First-principles data

YScPdPt in F-43m by r2SCAN -> unit cell volume 312.5 Å³, number of atoms in the cell 16
Ba3In4O9 in R3, No. 146 by r2SCAN -> unit cell volume (hexagonal axes, 48 atoms) 740.6 Å³, volume per atom 15.43 Å³
Ta2W2CN3 in Cm, No. 8 by LDA -> unit cell volume 195.2 Å³, number of atoms in the cell 16
WSnS2Se2 in P-3m1, No. 164 by rev-vdW-DF2 -> unit cell volume 130.5 Å³, number of formula units Z 1